Computed values

| Compound | Symmetry | Functional | Remark | Result |
|---|---|---|---|---|
| monoclinic RbNp3O8 | No. 8 | r2SCAN meta-GGA | - | cell volume 840.0 Å³; number of formula units Z 4 |
| rhombohedral Sn7S2SeTe4 | No. 160 | DFT (PBEsol) | - | cell volume (hexagonal axes, 42 atoms) 1178 Å³; volume per atom 28.04 Å³ |
| orthorhombic NbIrCuPt | No. 47 | vdW-DF3-opt2 | - | cell volume (4 atoms) 58.60 Å³ |
| trigonal W2VSi2C5 | No. 156 | DFT (PBEsol) | - | cell volume 114.3 Å³; number of formula units Z 1 |
| hexagonal AlN | No. 194 | vdW-DF2 | - | cell volume (4 atoms) 65.75 Å³; volume per atom 16.44 Å³ |
| rhombohedral MoV2TaC4 | No. 160 | HISS | - | cell volume (hexagonal axes, Z = 3) 228.8 Å³; volume per atom 9.533 Å³ |
| Sn2ZnSe3 | P-3m1 | r2SCAN meta-GGA | - | cell volume 146.0 Å³; number of formula units Z 1 |
| MnP-type NiSi | Pnma | r²SCAN+rVV10 | - | cell volume 94.48 Å³; number of atoms in the cell 8; volume per atom 11.81 Å³ |
| bcc Na | - | EAM (force field) | - | cell volume (2 atoms) 78.99 Å³ |
| monoclinic PdSeO3 | No. 11 | r²SCAN+rVV10 | - | cell volume (Z = 2) 150.1 Å³; volume per atom 15.01 Å³ |
| trigonal Zn35MnO36 | No. 156 | r2SCAN meta-GGA | - | cell volume 853.2 Å³; number of formula units Z 1 |
| TaV2Mn | Immm | DFT (PBEsol) | - | cell volume 107.4 Å³; number of formula units Z 2; volume per atom 13.42 Å³ |
| monoclinic Co2Fe2Ni3 | No. 8 | SevenNet-l3i5 (machine-learned potential) | - | cell volume 152.0 Å³; number of formula units Z 2; volume per atom 10.86 Å³ |
| orthorhombic Cs2LiVO4 | No. 36 | r2SCAN meta-GGA | - | cell volume 605.4 Å³; number of formula units Z 4 |
| NaCl-type UAs | - | SevenNet-0 (machine-learned potential) | - | cell volume (8 atoms) 193.7 Å³ |
| cubic NiCo | No. 221 | mBEEF | - | cell volume (Z = 1) 22.14 Å³ |
| orthorhombic KLi2Bi | No. 59 | DFT-LDA | - | cell volume (Z = 2) 213.2 Å³; volume per atom 26.65 Å³ |
| LaNi2Ga | R-3m | MACE-MPA-0 (machine-learned potential) | - | cell volume (hexagonal axes, Z = 3) 222.3 Å³ |
| CsLaAg2Hg2 | P-3m1 | r2SCAN meta-GGA | - | cell volume (6 atoms) 192.5 Å³ |
| rhombohedral Ba3Mg2Au2Te2 | No. 166 | r²SCAN+rVV10 | - | cell volume (hexagonal axes) 928.5 Å³; number of formula units Z 3; volume per atom 34.39 Å³ |
| barium monoferrite (BaFe2S4) | I4/m | HSE03 | - | cell volume 339.1 Å³; number of atoms in the cell 14 |
| delafossite LaCuO2 | - | HSE06 hybrid DFT | - | cell volume (hexagonal axes, 12 atoms) 217.0 Å³ |
| monoclinic Mg3La2 | No. 12 | r2SCAN meta-GGA | doubtful: the cells may differ in a second way, such as a distortion that only some of them made, so their differences needn't come from the stated change | cell volume 286.3 Å³; number of atoms in the cell 10; volume per atom 28.63 Å³ |
| CsCl-type TiZn | - | DFT (PBEsol) | - | cell volume 29.73 Å³; number of formula units Z 1 |